Calculated properties

rhombohedral Ti3TeS8 [R-3m] / r2SCAN + SOC / r2SCAN+SOC band gap 0.60 eV
Y3NiAu [C2/m] / r2SCAN meta-GGA / ħω_p 2.74 eV / rms band velocity at the Fermi level 2.72 ×10⁵ m/s / product of resistivity and mean free path 19.5 ×10⁻¹⁶ Ω m² / lowest Drude plasma frequency 2.27 eV / plasma frequency along the direction where it is highest 3.25 eV / figure of merit ρλ along the optimal transport axis 15.5 ×10⁻¹⁶ Ω m²
monoclinic BaInBrCl2 [P2_1/m] / r2SCAN+rVV10 / formation energy per atom -2.0 eV atom⁻¹
orthorhombic In7N3As3Sb [Imm2], -0.8% uniaxial strain parallel to [001] / HSE06 hybrid DFT / density of electronic states g(E) within roughly 0.4 eV on either side of the Fermi level 0.086 states/eV per atom / E_strain 0.290 meV atom⁻¹ / uniaxial normal stress (compression negative) -0.313 GPa
rhombohedral CB4Cl6O [R3m], P = 1.5 GPa / r2SCAN+D3(BJ) / calculated minimum direct band gap 4.458 eV
amorphous Ge0.16Si0.11P0.06Se0.67 / r2SCAN with HSE06's shift (remark: a learned potential made the glass) / index of refraction (n) for 1550 nm light 2.317
VRh4Pt4 [I4/mmm] / r2SCAN meta-GGA / density of states at the Fermi level with spin-orbit coupling 0.76 per eV per atom / cohesive energy with SOC 5.44 eV atom⁻¹
rock-salt lanthanum monosulphide [Fm-3m] / AM05 / density of electronic states g(E) within roughly 0.2 eV on either side of the Fermi level 0.555 states/eV per atom / average Fermi velocity 7.222 10⁵ m/s / shear modulus (VRH average) 43.37 GPa / aggregate Young's modulus Y (VRH) 111.7 GPa / elastic stiffness constant C11 215.3 GPa / elastic stiffness constant C12 24.19 GPa
tetragonal HfTi2Ga [P4/mmm] / PBEsol+DMFT / largest screened d-shell local moment in the paramagnetic phase 0.215 μB / instantaneous d-shell moment (maximum over sites) 1.653 μB / quasiparticle mass renormalisation 1.188
monoclinic Na3Ir3SeS5 [Cm] / GGA-PBEsol (remark: doubtful) / static dielectric constant 14
trigonal Ag2FeAlO4 [P-3m1] / r2SCAN+U / basal-plane hole effective mass 2.8 m0 / hole effective mass along [001] 6.6 m0
Ca2Ti3O8 [C2/m], N on O's site, site 4i at 0.1 0 0.41 / r2SCAN with HSE06 band edges (remark: further charges may be stable) / 0–0 transition energy for electron capture starting from charge state 0 2.89 eV / Franck–Condon shift for electron capture at charge 0 1.26 eV / average vibrational quantum for electron capture by a centre of charge 0 66 meV / Huang–Rhys factor (lower bound) for electron capture in the 0 charge state 19.0 / classical activation energy for non-radiative electron capture by a centre of charge 0 0.53 eV / emission maximum assuming radiative electron capture by a center of charge 0 1.63 eV